DFT results

| crystal | space group | method | result |
|---|---|---|---|
| C10H15Br2N3Zn | P-1 | r²SCAN+rVV10 | elastic constant (C44) 3.1 GPa; elastic constant (C55) 4.0 GPa; elastic constant (C66) 2.9 GPa; elastic constant (C14) -0.5 GPa; elastic constant (C15) -0.4 GPa; elastic constant (C16) 0.1 GPa |
| CdMgTeSe | #9 | r²SCAN+rVV10 | elastic constant (C11) 69.2 GPa; elastic constant (C12) 27.5 GPa; elastic constant (C13) 40.4 GPa; elastic constant (C22) 69.1 GPa; elastic constant (C23) 40.3 GPa; elastic constant (C33) 57.4 GPa |
| Rh2TbB2C | #139 | r²SCAN | elastic constant (C11) 293 GPa; elastic constant (C12) 184 GPa; elastic constant (C13) 168 GPa; elastic constant (C33) 309 GPa; elastic constant (C44) 28.5 GPa; elastic constant (C66) 151 GPa |
| CaGeSi | #160 | r²SCAN | elastic constant (C11) 132 GPa; elastic constant (C12) 31.3 GPa; elastic constant (C13) 24.0 GPa; elastic constant (C33) 135 GPa; elastic constant (C44) 45.4 GPa; elastic constant (C14) 4.7 GPa |
| AgBSe2 | P-1 | r²SCAN+rVV10 | elastic constant (C24) 1.0 GPa; elastic constant (C25) 2.3 GPa; elastic constant (C26) -6.2 GPa; elastic constant (C34) 3.4 GPa; elastic constant (C35) -0.1 GPa; elastic constant (C36) 1.5 GPa |
| CaCoNiSi2 | I-4m2 | r²SCAN | elastic constant (C11) 213 GPa; elastic constant (C12) 43.0 GPa; elastic constant (C13) 73.4 GPa; elastic constant (C33) 180 GPa; elastic constant (C44) 85.3 GPa; elastic constant (C66) 72.6 GPa |
| Rh3Tb2Si5 | #15 | r²SCAN | elastic constant (C46) -7.7 GPa |
| LaIrAs | P63/mmc | r²SCAN | elastic constant (C11) 196 GPa; elastic constant (C12) 157 GPa; elastic constant (C13) 73.0 GPa; elastic constant (C33) 136 GPa; elastic constant (C44) 34.2 GPa |
| Lu8Te | #189 | r²SCAN | elastic constant (C11) 101 GPa; elastic constant (C12) 30.7 GPa; elastic constant (C13) 26.3 GPa; elastic constant (C33) 102 GPa; elastic constant (C44) 44.6 GPa |
| C10H10F2S2 | P-1 | r²SCAN+rVV10 | elastic constant (C11) 17.8 GPa; elastic constant (C12) 8.7 GPa; elastic constant (C13) 7.2 GPa; elastic constant (C22) 18.7 GPa; elastic constant (C23) 9.7 GPa; elastic constant (C33) 20.0 GPa |
| Au2SrF8 | #82 | r²SCAN | elastic constant (C11) 43.2 GPa; elastic constant (C12) 24.5 GPa; elastic constant (C13) 21.4 GPa; elastic constant (C33) 32.3 GPa; elastic constant (C44) 8.6 GPa; elastic constant (C66) 14.8 GPa |
| Al3Sr2 | #43 | r²SCAN | elastic constant (C44) 22.1 GPa; elastic constant (C55) 19.8 GPa; elastic constant (C66) 38.7 GPa |